## HgMg4S5 in R3m, S_i
HSE06 hybrid DFT results
(0/2+) CTL above the VBM: 0.31 eV
(0/2+) CTL below the CBM: 1.97 eV

## 4H-SiC in P63mc, O on C's site next to interstitial H
HSE06 hybrid DFT results
(+/3+) CTL above the VBM: 0.38 eV
(+/3+) CTL below the CBM: 2.76 eV
(−/+) CTL above the VBM: 2.93 eV
(−/+) CTL below the CBM: 0.21 eV

## α-quartz SiO2 in P3221, C on O's site next to interstitial Li
r2SCAN meta-GGA results
(−/0) CTL above the VBM: 3.53 eV

## shandite-type Co3InS2Sn, P_S
r²SCAN with HSE06 band edges results
(−/0) CTL above the VBM: 0.01 eV
(−/0) CTL below the CBM: 0.71 eV

## barium zincate (BaZnO2) in P3121, Ba_i
HSE06 hybrid DFT results
remark: further charges may be stable
(+/2+) CTL above the VBM: 3.83 eV
(+/2+) CTL below the CBM: 0.11 eV
(0/+) CTL above the VBM: 3.91 eV
(0/+) CTL below the CBM: 0.03 eV

## MgO4Sb2 in P42/mbc, Al_Mg
HSE06 hybrid DFT results
(0/+) CTL above the VBM: 3.27 eV
(0/+) CTL below the CBM: 0.15 eV

## tricalcium tungstate (Ca3WO6) in R-3, Sm_Ca
r²SCAN with HSE06 band edges results
remark: further charges may be stable; 4f levels left out
(0/+) CTL above the VBM: 3.76 eV
(0/+) CTL below the CBM: 1.11 eV

## zinc-blende GaAs in F-43m, In on Ga's site next to a vacancy of Ga
HSE06 hybrid DFT results
remark: In_Ga–v_Ga can rearrange into a lower defect
(−/0) CTL above the VBM: 0.23 eV
(−/0) CTL below the CBM: 1.12 eV
(2−/−) CTL above the VBM: 0.44 eV
(2−/−) CTL below the CBM: 0.90 eV
(3−/2−) CTL above the VBM: 0.75 eV
(3−/2−) CTL below the CBM: 0.60 eV

## bismuth oxyselenide (Bi2O2Se) in C2/c, O_i
r²SCAN+rVV10 with HSE06 band edges results
(0/2+) CTL above the VBM: 0.62 eV
(0/2+) CTL below the CBM: 0.99 eV
(2−/0) CTL above the VBM: 1.14 eV
(2−/0) CTL below the CBM: 0.47 eV

## B5IO9Ra2 in Pnn2, Be_B, site 4c at 0.18 0.3 0.5
r²SCAN with HSE06 band edges results
remark: further charges may be stable
(−/0) CTL above the VBM: 1.74 eV
(−/0) CTL below the CBM: 3.61 eV

## tetragonal erbium pyrogermanate, Er_i
r²SCAN with HSE06 band edges results
remark: 4f levels left out
(+/3+) CTL above the VBM: 3.45 eV
(+/3+) CTL below the CBM: 2.32 eV

## Cu2O7Sr4 in P21/c, Pm_Sr, site 4e at 0.29 0.22 0.21
HSE06 hybrid DFT results
remark: further charges may be stable; 4f levels left out
(0/+) CTL above the VBM: 1.61 eV
(0/+) CTL below the CBM: 0.57 eV

## Mg2HgTe3 in Cc, Li on Mg's site, site 4a at 0.0 0.25 0.5
HSE06 hybrid DFT results
(−/+) CTL above the VBM: 0.24 eV
(−/+) CTL below the CBM: 1.84 eV

## magnesium selenite (MgSeO3) in Pnma, Mg_i
HSE06 hybrid DFT results
remark: further charges may be stable
(0/2+) CTL above the VBM: 2.86 eV
(0/2+) CTL below the CBM: 2.76 eV

## monoclinic zirconium dioxide, (Ti_Zr–Sc_Zr) defect complex
HSE06 hybrid DFT results
(−/0) CTL above the VBM: 0.57 eV
(−/0) CTL below the CBM: 4.64 eV
(2−/−) CTL above the VBM: 3.97 eV
(2−/−) CTL below the CBM: 1.23 eV

## BiCa2NSr in P4/mmm, Gd_Ca
HSE06 hybrid DFT results
remark: 4f levels left out
(0/+) CTL above the VBM: 0.83 eV
(0/+) CTL below the CBM: 0.00 eV